* Sc$_{4}$CS$_{3}$ (I4/mmm, no. 139): DFT (PBEsol) conventional cell volume 256.5 Å³, number of atoms in the cell 16, volume per atom 16.03 Å³
* LaZrIr (P4/nmm, no. 129): r2SCAN meta-GGA conventional cell volume 149.2 Å³, number of atoms in the cell 6, volume per atom 24.86 Å³
* Ni$_{2}$Pt$_{2}$Al (C2/m, no. 12): EAM (force field) conventional cell volume 132.4 Å³, number of formula units Z 2
* LaScO$_{3}$ (R$\bar{3}$c, no. 167): r2SCAN meta-GGA conventional cell volume (hexagonal axes, 30 atoms) 400.7 Å³